Crystal & Symmetry & System & Theory & Result \\
\hline
AuZn3 & Pm-3n & Zn 2p core level, reference: zinc, in space group 194 & r2SCAN meta-GGA & electron binding energy with the Fermi level taken as zero 1021.86 eV; core-level shift (CLS) 0.06 eV; initial-state core-level shift -0.09 eV; core-hole screening contribution to the binding energy shift 0.15 eV \\
Pd2Sn & Pnma & Sn 3d core level, reference: white tin, in space group 141 & r2SCAN meta-GGA & electron binding energy with the Fermi level taken as zero 485.28 eV; core-level shift (CLS) 0.38 eV; initial-state core-level shift 0.16 eV; core-hole screening contribution to the binding energy shift 0.22 eV \\
tetragonal IrIn3 & P42/mnm, tetragonal & Ir 4f core level, reference: iridium, in space group 225 & r2SCAN meta-GGA & electron binding energy with the Fermi level taken as zero 60.40 eV; core-level shift (CLS) -0.40 eV; initial-state core-level shift -0.72 eV; core-hole screening contribution to the binding energy shift 0.32 eV \\
hexagonal tungsten monocarbide & P-6m2, hexagonal & C 1s core level & HSE06 hybrid DFT & electron binding energy with the Fermi level taken as zero 282.16 eV \\
cubic CuRh2Se4 & Fd-3m, cubic & Rh 3d core level, reference: rhodium, in space group 225 & r2SCAN meta-GGA & electron binding energy with the Fermi level taken as zero 307.34 eV; core-level shift (CLS) 0.14 eV; initial-state core-level shift -0.38 eV; core-hole screening contribution to the binding energy shift 0.51 eV \\
orthorhombic TaPd2 & Immm, orthorhombic & Pd 3d core level, reference: palladium, in space group 225 & r2SCAN meta-GGA & electron binding energy with the Fermi level taken as zero 336.57 eV; core-level shift (CLS) 1.49 eV; initial-state core-level shift 0.96 eV; core-hole screening contribution to the binding energy shift 0.53 eV \\
VMoO2 & Pc & V 2p core level, reference: vanadium, in space group 229 & r2SCAN meta-GGA & electron binding energy with the Fermi level taken as zero 512.18 eV; core-level shift (CLS) 0.08 eV; initial-state core-level shift 0.59 eV; core-hole screening contribution to the binding energy shift -0.51 eV \\
tetragonal ordered W0.75Mo0.25 & P4/mmm, tetragonal & Mo 3d core level, reference: molybdenum, in space group 229 & r2SCAN meta-GGA & electron binding energy with the Fermi level taken as zero 227.87 eV; core-level shift (CLS) -0.03 eV; initial-state core-level shift -0.06 eV; core-hole screening contribution to the binding energy shift 0.03 eV \\
orthorhombic Ca2InN & Cmcm, orthorhombic & N 1s core level & HSE06 hybrid DFT & electron binding energy with the Fermi level taken as zero 393.62 eV \\
tetragonal NdMn2Si2 & I4/mmm, tetragonal & Si 2p core level, reference: silicon, in space group 227 & r2SCAN meta-GGA & electron binding energy with the Fermi level taken as zero 98.46 eV; core-level shift (CLS) -0.33 eV; initial-state core-level shift 0.03 eV; core-hole screening contribution to the binding energy shift -0.36 eV \\
Y11Al2Ge8 & I4/mmm & Al 2p core level, reference: aluminium, in space group 225 & r2SCAN meta-GGA & electron binding energy with the Fermi level taken as zero 71.77 eV; core-level shift (CLS) -0.93 eV; initial-state core-level shift -0.91 eV; core-hole screening contribution to the binding energy shift -0.02 eV \\
B19 MoIr & Pmma & Mo 3d core level, reference: molybdenum, in space group 229 & r2SCAN meta-GGA & electron binding energy with the Fermi level taken as zero 227.55 eV; core-level shift (CLS) -0.35 eV; initial-state core-level shift -0.22 eV; core-hole screening contribution to the binding energy shift -0.13 eV \\